{"formula": "TiSnO₄", "sg": "I4₁md", "xc": "DFT-HSE06", "unit cell volume [Å³]": 268.7, "number of formula units Z": 4, "volume per atom [Å³]": 11.19}
{"formula": "1T-GeS₂", "sg": "P3̄m1", "xc": "r2SCAN+D3(BJ)", "unit-cell volume (Z = 1) [Å³]": 58.82}
{"formula": "K₃SbO₃", "sg": "P2₁3", "xc": "r2SCAN+rVV10", "volume of the conventional unit cell [Å³]": 565.6, "number of formula units Z": 4, "volume per atom [Å³]": 20.20}
{"formula": "AgPt₃F₁₆", "sg": "P1̄", "xc": "DFT-r2SCAN", "cell volume V [Å³]": 275.0, "number of formula units Z": 1, "volume per atom [Å³]": 13.75}
{"formula": "CaLaNi₂O₆", "sg": "Fm3̄m", "xc": "MACE-MPA-0 (machine-learned potential)", "unit cell volume (40 atoms) [Å³]": 452.8, "volume per atom [Å³]": 11.32}
{"formula": "Ni3Pd3C2", "sg": "C2", "xc": "PET-OMat-S (machine-learned potential)", "volume of the unit cell [Å³]": 186.0, "number of formula units Z": 2, "volume per atom [Å³]": 11.62}
{"formula": "In₂CS", "sg": "P3m1", "xc": "PET-OMAD-S (machine-learned potential)", "volume of the conventional unit cell (Z = 1) [Å³]": 82.55}
{"formula": "InGa3As3Bi", "sg": "R3m", "xc": "DFT-r2SCAN", "cell volume (hexagonal axes) [Å³]": 631.7, "number of atoms in the cell": 24}